When Ag2HgSnS4 (P-42c) is calculated with r2SCAN+rVV10, the magnetic moment per formula unit is 0.00 μB.
We ran DFT-PBEsol on RhTe2 (Pnma) and found that its total magnetization per formula unit is 0.00 Bohr magnetons.
We ran DFT-r2SCAN on Pu3Pb (Pm-3m) and found that its magnetic moment is 18.15 μB per formula unit.
When LaCuF6 (R-3) is calculated with MVS (remark: other calculations of this phase find no net moment), the magnetic moment per formula unit is 2.0 μB.